Calculated properties

r²SCAN + spin-orbit coupling run on half-Heusler ZnLiN, conduction-band electrons finished: Seebeck coefficient α for a doping density of 1e+18/cm³ at 300 K = -250 μV K⁻¹, Seebeck coefficient α for a doping density of 1e+19/cm³ at 300 K = -93 μV K⁻¹, Seebeck coefficient α for a doping density of 1e+20/cm³ at 300 K = -27 μV K⁻¹
HSE06 + spin-orbit coupling run on NiAs-type MgSe (space group P63/mmc), electrons finished: Seebeck coefficient α for a doping density of 1e+18/cm³ at 300 K = -434 μV K⁻¹, Seebeck coefficient α for a doping density of 1e+19/cm³ at 300 K = -242 μV K⁻¹, Seebeck coefficient α for a doping density of 1e+20/cm³ at 300 K = -86 μV K⁻¹, Seebeck coefficient α for a doping density of 1e+21/cm³ at 300 K = -43 μV K⁻¹
HSE06 + spin-orbit coupling run on Ba₂GeSe₄ (space group P2₁/m), conduction-band electrons finished: Seebeck coefficient α for a doping density of 1e+18/cm³ at 300 K = -432 μV K⁻¹, Seebeck coefficient α for a doping density of 1e+19/cm³ at 300 K = -246 μV K⁻¹, Seebeck coefficient α for a doping density of 1e+20/cm³ at 300 K = -116 μV K⁻¹, Seebeck coefficient α for a doping density of 1e+21/cm³ at 300 K = -23 μV K⁻¹
r²SCAN + spin-orbit coupling run on wurtzite InN (space group P63mc), electrons (remark: The undoped crystal's own electrons and holes change the coefficient by 10 μV/K or more up to 10¹⁸ per cm³ at 600 K and up to 10¹⁹ at 900 K, and the second set's often at heavier doping and lower temperature too. Those values hang on the gap, and on giving electrons and holes the same relaxation time. r2SCAN usually makes a gap too narrow. HSE06 gives these bands a gap of 0.68 eV) finished: Seebeck coefficient α for a doping density of 1e+18/cm³ at 300 K = -85 μV K⁻¹, Seebeck coefficient α for a doping density of 1e+19/cm³ at 300 K = -41 μV K⁻¹
HSE06 + spin-orbit coupling run on AgBiTe2 (space group R-3m), electrons finished: Seebeck coefficient α for a doping density of 1e+18/cm³ at 300 K = -177 μV K⁻¹, Seebeck coefficient α for a doping density of 1e+19/cm³ at 300 K = -282 μV K⁻¹, Seebeck coefficient α for a doping density of 1e+20/cm³ at 300 K = -120 μV K⁻¹, Seebeck coefficient α for a doping density of 1e+21/cm³ at 300 K = -41 μV K⁻¹
HSE06 + spin-orbit coupling run on CuLa₃SiSe₇ (space group P6₃), conduction-band electrons finished: Seebeck coefficient α for a doping density of 1e+18/cm³ at 300 K = -500 μV K⁻¹, Seebeck coefficient α for a doping density of 1e+19/cm³ at 300 K = -305 μV K⁻¹, Seebeck coefficient α for a doping density of 1e+20/cm³ at 300 K = -128 μV K⁻¹, Seebeck coefficient α for a doping density of 1e+21/cm³ at 300 K = -14 μV K⁻¹
r²SCAN + spin-orbit coupling run on SnLi₂TeO₆ (space group Pnn2), conduction-band electrons finished: Seebeck coefficient α for a doping density of 1e+18/cm³ at 300 K = -392 μV K⁻¹, Seebeck coefficient α for a doping density of 1e+19/cm³ at 300 K = -203 μV K⁻¹, Seebeck coefficient α for a doping density of 1e+20/cm³ at 300 K = -64 μV K⁻¹
HSE06 + spin-orbit coupling run on α-PbCsCl₃, p-type transport finished: Seebeck coefficient α for a doping density of 1e+18/cm³ at 300 K = 268 μV K⁻¹, Seebeck coefficient α for a doping density of 1e+19/cm³ at 300 K = 104 μV K⁻¹, Seebeck coefficient α for a doping density of 1e+20/cm³ at 300 K = 30 μV K⁻¹
HSE06 + spin-orbit coupling run on ordered ZnSe₀.₇₅S₀.₂₅ (space group R3m), p-type transport finished: Seebeck coefficient α for a doping density of 1e+18/cm³ at 300 K = 435 μV K⁻¹, Seebeck coefficient α for a doping density of 1e+19/cm³ at 300 K = 246 μV K⁻¹, Seebeck coefficient α for a doping density of 1e+20/cm³ at 300 K = 103 μV K⁻¹, Seebeck coefficient α for a doping density of 1e+21/cm³ at 300 K = 40 μV K⁻¹
HSE06 + spin-orbit coupling run on Sn₈Ba₃Li₄ (space group C2/m), p-type transport finished: Seebeck coefficient α for a doping density of 1e+18/cm³ at 300 K = -40 μV K⁻¹, Seebeck coefficient α for a doping density of 1e+19/cm³ at 300 K = -40 μV K⁻¹, Seebeck coefficient α for a doping density of 1e+20/cm³ at 300 K = -38 μV K⁻¹, Seebeck coefficient α for a doping density of 1e+21/cm³ at 300 K = 31 μV K⁻¹
HSE06 + spin-orbit coupling run on alpha-SnSe, conduction-band electrons finished: Seebeck coefficient α for a doping density of 1e+18/cm³ at 300 K = -367 μV K⁻¹, Seebeck coefficient α for a doping density of 1e+19/cm³ at 300 K = -180 μV K⁻¹, Seebeck coefficient α for a doping density of 1e+20/cm³ at 300 K = -81 μV K⁻¹, Seebeck coefficient α for a doping density of 1e+21/cm³ at 300 K = -36 μV K⁻¹
r²SCAN + spin-orbit coupling run on PbSe2 (space group I4/mcm), electrons (remark: The undoped crystal's own electrons and holes change the coefficient by 10 μV/K or more up to 10¹⁹ per cm³ at 300 K, up to 10²⁰ at 600 K and up to 10²⁰ at 900 K, and the second set's often at heavier doping and lower temperature too. Those values hang on the overlap, and on giving electrons and holes the same relaxation time. r2SCAN can close a real gap. HSE06 gives these bands no gap) finished: Seebeck coefficient α for a doping density of 1e+18/cm³ at 300 K = -28 μV K⁻¹, Seebeck coefficient α for a doping density of 1e+19/cm³ at 300 K = -34 μV K⁻¹, Seebeck coefficient α for a doping density of 1e+20/cm³ at 300 K = -42 μV K⁻¹, Seebeck coefficient α for a doping density of 1e+21/cm³ at 300 K = -16 μV K⁻¹
r²SCAN + spin-orbit coupling run on LiLaO2 (space group P21/c), electrons finished: Seebeck coefficient α for a doping density of 1e+18/cm³ at 300 K = -616 μV K⁻¹, Seebeck coefficient α for a doping density of 1e+19/cm³ at 300 K = -418 μV K⁻¹, Seebeck coefficient α for a doping density of 1e+20/cm³ at 300 K = -230 μV K⁻¹, Seebeck coefficient α for a doping density of 1e+21/cm³ at 300 K = -91 μV K⁻¹
HSE06 + spin-orbit coupling run on CsB₉H₁₄ (space group P1̄), p-type transport (remark: The holes are so heavy that they may hop rather than move in bands, which the calculation assumes) finished: Seebeck coefficient α for a doping density of 1e+18/cm³ at 300 K = 741 μV K⁻¹, Seebeck coefficient α for a doping density of 1e+19/cm³ at 300 K = 543 μV K⁻¹, Seebeck coefficient α for a doping density of 1e+20/cm³ at 300 K = 344 μV K⁻¹, Seebeck coefficient α for a doping density of 1e+21/cm³ at 300 K = 146 μV K⁻¹
r²SCAN + spin-orbit coupling run on Se₂O₅ (space group P2₁/c), p-type transport finished: Seebeck coefficient α for a doping density of 1e+18/cm³ at 300 K = 644 μV K⁻¹, Seebeck coefficient α for a doping density of 1e+19/cm³ at 300 K = 446 μV K⁻¹, Seebeck coefficient α for a doping density of 1e+20/cm³ at 300 K = 252 μV K⁻¹, Seebeck coefficient α for a doping density of 1e+21/cm³ at 300 K = 86 μV K⁻¹
r²SCAN + spin-orbit coupling run on PtTaS₅ (space group Cmcm), p-type transport (remark: The undoped crystal's own electrons and holes change the coefficient by 10 μV/K or more up to 10²⁰ per cm³ at 300 K, up to 10²¹ at 600 K and up to 10²¹ at 900 K, and the second set's often at heavier doping and lower temperature too. Those values hang on the overlap, and on giving electrons and holes the same relaxation time. r2SCAN can close a real gap. HSE06 gives these bands no gap) finished: Seebeck coefficient α for a doping density of 1e+18/cm³ at 300 K = 4 μV K⁻¹, Seebeck coefficient α for a doping density of 1e+19/cm³ at 300 K = 4 μV K⁻¹, Seebeck coefficient α for a doping density of 1e+20/cm³ at 300 K = 5 μV K⁻¹
HSE06 + spin-orbit coupling run on LaMgSn2 (space group I-42m), electrons finished: Seebeck coefficient α for a doping density of 1e+18/cm³ at 300 K = -1 μV K⁻¹, Seebeck coefficient α for a doping density of 1e+19/cm³ at 300 K = -1 μV K⁻¹, Seebeck coefficient α for a doping density of 1e+20/cm³ at 300 K = -3 μV K⁻¹, Seebeck coefficient α for a doping density of 1e+21/cm³ at 300 K = 0 μV K⁻¹
r²SCAN + spin-orbit coupling run on In₂P₂O₇ (space group P2₁/c), p-type transport (remark: The holes are so heavy that they may hop rather than move in bands, which the calculation assumes) finished: Seebeck coefficient α for a doping density of 1e+18/cm³ at 300 K = 706 μV K⁻¹, Seebeck coefficient α for a doping density of 1e+19/cm³ at 300 K = 508 μV K⁻¹, Seebeck coefficient α for a doping density of 1e+20/cm³ at 300 K = 311 μV K⁻¹, Seebeck coefficient α for a doping density of 1e+21/cm³ at 300 K = 123 μV K⁻¹
r²SCAN + spin-orbit coupling run on HfBa₄O₆ (space group R3̄c), p-type transport finished: Seebeck coefficient α for a doping density of 1e+18/cm³ at 300 K = 550 μV K⁻¹, Seebeck coefficient α for a doping density of 1e+19/cm³ at 300 K = 355 μV K⁻¹, Seebeck coefficient α for a doping density of 1e+20/cm³ at 300 K = 178 μV K⁻¹, Seebeck coefficient α for a doping density of 1e+21/cm³ at 300 K = 76 μV K⁻¹
HSE06 + spin-orbit coupling run on NbCu₂KS₄ (space group Ama2), p-type transport finished: Seebeck coefficient α for a doping density of 1e+18/cm³ at 300 K = 620 μV K⁻¹, Seebeck coefficient α for a doping density of 1e+19/cm³ at 300 K = 423 μV K⁻¹, Seebeck coefficient α for a doping density of 1e+20/cm³ at 300 K = 235 μV K⁻¹, Seebeck coefficient α for a doping density of 1e+21/cm³ at 300 K = 90 μV K⁻¹
HSE06 + spin-orbit coupling run on SnTl₂As₂S₆ (space group P3̄), conduction-band electrons finished: Seebeck coefficient α for a doping density of 1e+18/cm³ at 300 K = -363 μV K⁻¹, Seebeck coefficient α for a doping density of 1e+19/cm³ at 300 K = -177 μV K⁻¹, Seebeck coefficient α for a doping density of 1e+20/cm³ at 300 K = -52 μV K⁻¹
r²SCAN + spin-orbit coupling run on GaBi₃O₆ (space group Cmc2₁), p-type transport finished: Seebeck coefficient α for a doping density of 1e+18/cm³ at 300 K = 688 μV K⁻¹, Seebeck coefficient α for a doping density of 1e+19/cm³ at 300 K = 491 μV K⁻¹, Seebeck coefficient α for a doping density of 1e+20/cm³ at 300 K = 300 μV K⁻¹, Seebeck coefficient α for a doping density of 1e+21/cm³ at 300 K = 146 μV K⁻¹
HSE06 + spin-orbit coupling run on GeS₂ (space group I4̄2d), conduction-band electrons finished: Seebeck coefficient α for a doping density of 1e+18/cm³ at 300 K = -582 μV K⁻¹, Seebeck coefficient α for a doping density of 1e+19/cm³ at 300 K = -384 μV K⁻¹, Seebeck coefficient α for a doping density of 1e+20/cm³ at 300 K = -192 μV K⁻¹, Seebeck coefficient α for a doping density of 1e+21/cm³ at 300 K = -62 μV K⁻¹
HSE06 + spin-orbit coupling run on IrScF₆ (space group R3̄), p-type transport (remark: The holes are so heavy that they may hop rather than move in bands, which the calculation assumes) finished: Seebeck coefficient α for a doping density of 1e+18/cm³ at 300 K = 750 μV K⁻¹, Seebeck coefficient α for a doping density of 1e+19/cm³ at 300 K = 552 μV K⁻¹, Seebeck coefficient α for a doping density of 1e+20/cm³ at 300 K = 356 μV K⁻¹, Seebeck coefficient α for a doping density of 1e+21/cm³ at 300 K = 176 μV K⁻¹